At the HSE06 level, YCuS2 (space group P3m1) (on the lattice of YCuSe2) shows a lowest optical phonon at the zone centre (negative if imaginary) of -46.24 cm⁻¹. According to HSE06, Cu2AuSn2 (space group P3m1) (at 3 GPa) has a lowest optical phonon at the zone centre (negative if imaginary) of 44.02 cm⁻¹. At the HSE06 level, Ni4PtZr (space group F-43m) shows a lowest optical phonon at the zone centre (negative if imaginary) of 124.8 cm⁻¹. According to LDA, HfNiCuIn (space group F-43m) has a lowest optical phonon at the zone centre (negative if imaginary) of 135.2 cm⁻¹. At the vdW-DF3-opt1 level, CsMg4PAs2 (space group P4/mmm) shows a lowest optical phonon at the zone centre (negative if imaginary) of 47.36 cm⁻¹. According to HSE06, Cs2YbCl4 (space group I4/mmm) (at 1.5 GPa) has a lowest optical phonon at the zone centre (negative if imaginary) of 39.09 cm⁻¹. At the PET-OMat-S (machine-learned potential) level, Na2Mg2PSb (space group P4mm) shows a lowest optical phonon at the zone centre (negative if imaginary) of 63.91 cm⁻¹. According to PBEsol+U+D3(BJ)-ATM, CdLi2Br4 (space group P-42m) has a lowest optical phonon at the zone centre (negative if imaginary) of 44.04 cm⁻¹, a mean electronic relative permittivity of 3.430, a long-wavelength refractive index (mean over directions) of 1.852 and a birefringence (extraordinary less ordinary index) of -0.006. According to GGA-PBEsol, MgAgSbO4 (space group I-4) has a lowest optical phonon at the zone centre (negative if imaginary) of 46.25 cm⁻¹. According to GGA-PBEsol, GaCsSe2 (space group C2/c) (under an applied pressure of 2 GPa) has a lowest optical phonon at the zone centre (negative if imaginary) of 34.67 cm⁻¹, a mean electronic relative permittivity of 5.192 and a long-wavelength refractive index (mean over directions) of 2.279. According to GGA-PBEsol, fergusonite TaYO4 (space group C2/c) (ε_[100] = +2%, uniaxial) has a lowest optical phonon at the zone centre (negative if imaginary) of 106.0 cm⁻¹. According to r²SCAN, MnAu2Ga (space group Fm-3m) (+2.4% uniaxial strain along [110], other dimensions held) has a lowest optical phonon at the zone centre (negative if imaginary) of 64.33 cm⁻¹. According to GGA-PBEsol, TaKAs2 (space group I-42d) ((001) plane strained biaxially by -0.8%) has a lowest optical phonon at the zone centre (negative if imaginary) of 13.53 cm⁻¹. At the HSE06+D3(BJ) level, crystalline borazine (BNH2) (under an applied pressure of 2 GPa) shows a lowest optical phonon at the zone centre (negative if imaginary) of 63.44 cm⁻¹. At the GGA-PBEsol level, SnBa4P (space group P4/mmm) shows a lowest optical phonon at the zone centre (negative if imaginary) of 35.84 cm⁻¹. According to PET-MAD-S 1.6+D3(BJ) (machine-learned potential), wurtzite InAs (ε_[0001] = -0.8%, uniaxial) has a lowest optical phonon at the zone centre (negative if imaginary) of 45.40 cm⁻¹. At the GGA-PBEsol level, rock salt SrO (ε_[001] = +0.75%, uniaxial) shows a lowest optical phonon at the zone centre (negative if imaginary) of 186.1 cm⁻¹. At the PET-MAD-S 1.6 (machine-learned potential) level, ordered Ca2AsBr0.5I0.5 (space group R-3m) shows a lowest optical phonon at the zone centre (negative if imaginary) of 45.80 cm⁻¹. At the HSE06 level, ordered Ga0.75Al0.25As0.5Sb0.5 (space group Pmm2) (+1.6% biaxial strain in (100), no Poisson relaxation) shows a lowest optical phonon at the zone centre (negative if imaginary) of 55.98 cm⁻¹. At the MACE-MPA-0 (machine-learned potential) level, Ta2NbAsP2 (space group Amm2) (-2% uniaxial strain along [001]) shows a lowest optical phonon at the zone centre (negative if imaginary) of 92.69 cm⁻¹. At the LDA level, Ta2CaO6 (space group P-31m) shows a lowest optical phonon at the zone centre (negative if imaginary) of -29.16 cm⁻¹. At the GGA-PBEsol level, In3GaAs4 (space group R3m) shows a lowest optical phonon at the zone centre (negative if imaginary) of 35.48 cm⁻¹, a mean lattice thermal conductivity at 300 K of 13.84 W/(m K), a lattice thermal conductivity across the c axis at 300 K of 14.22 W/(m K) and a mean lattice thermal conductivity at 300 K with a single isotope of each element of 13.89 W/(m K). When Ga0.25In0.75As (alloy, F-43m) is measured, the thermal conductivity is 0.08 W/(cm K) (polycrystal, 300 K). At the MACE-MPA-0 (machine-learned potential) level, Bi4MgO8 (space group P-1) shows a lowest optical phonon at the zone centre (negative if imaginary) of 46.46 cm⁻¹. According to r²SCAN, gamma′-AlNi3 ((001) plane strained biaxially by -0.8%) has a lowest optical phonon at the zone centre (negative if imaginary) of 219.5 cm⁻¹.